Computed values

formula	space group	theory	result
BeCu2SiTe4	I-4	r2SCAN meta-GGA	unit cell volume (Z = 2) 400.6 Å³
AgPd3Al3	Imm2	PET-OMAD-S (machine-learned potential)	cell volume (Z = 2) 208.0 Å³
B2 NiMn	-	r2SCAN meta-GGA	cell volume V (Z = 1) 24.91 Å³
Ca₈Co	Fm3̄m	DFT (PBEsol)	unit cell volume 1307 Å³; number of atoms in the cell 36
GeBi₂Se₂Te₂	Imm2	PET-OMat-S (machine-learned potential)	volume of the unit cell (14 atoms) 454.5 Å³
InGaS3	P-3m1	optB86b-vdW	cell volume V 225.5 Å³; number of formula units Z 2
orthorhombic CsH₂AsO₄	-	r2SCAN+rVV10	unit cell volume (64 atoms) 992.0 Å³; volume per atom 15.50 Å³
Y2Cu16Zn	R3m	r2SCAN meta-GGA	volume of the conventional unit cell (hexagonal axes) 770.6 Å³; number of formula units Z 3